At the HSE06 level, trigonal Ba2PbBr3I3 (P3, trigonal) shows a ΔHf of -1.83 eV atom⁻¹.
According to r2SCAN+rVV10, triclinic C14H10BrF3O4 (P-1, triclinic) has a ΔHf of -0.47 eV atom⁻¹.